DFT results

Na2Sc2NpSe6 in No. 12
functional: r²SCAN+rVV10
electron effective mass along [010]: 1.9 m_0
electron effective mass along a: 4.1 m_0

Ca2YGaTe5 in Cmc21
functional: r²SCAN+rVV10
electron effective mass along a: 0.15 m_0
effective electron mass in the c direction: 0.27 m_0
electron effective mass along [010]: 4.8 m_0

BaY2GeN4 in No. 63
functional: r2SCAN
electron effective mass along a: 0.22 m_0
electron effective mass along [010]: 0.55 m_0
effective electron mass in the c direction: 1.3 m_0

Tl2Hg2PdCl8 in No. 12
functional: r²SCAN+rVV10
electron effective mass along [010]: 0.86 m_0
m_e* at 13° from the (100) plane normal: 18 m_0

AgCuHgGeS4 in No. 82
functional: r2SCAN
ab-plane effective electron mass: 0.094 m_0
effective electron mass in the c direction: 0.11 m_0

Ba2BiNbO6 in No. 12
functional: r2SCAN
effective electron mass at 5° to the ab-plane normal: 0.49 m_0
electron effective mass along [010]: 0.54 m_0
electron effective mass in a direction tilted 5 degrees from the a axis: 0.97 m_0

C7H10N2O6 in No. 15
functional: r²SCAN+rVV10
effective electron mass at 19° to the ab-plane normal: 3.2 m_0
electron effective mass in a direction tilted 19 degrees from the a axis: 10 m_0
electron effective mass along [010]: 12 m_0

Na4CuPd3O8 in No. 12
functional: r2SCAN
m_e* at 5° from the (100) plane normal: 3.5 m_0
m_e* (5° from [001]): 6.3 m_0
electron effective mass along [010]: 14 m_0